Calculated properties

BaCoF4 (Cmc21) by PBE+U => unit cell volume 373.4 Å³, number of formula units Z 4, volume per atom 15.56 Å³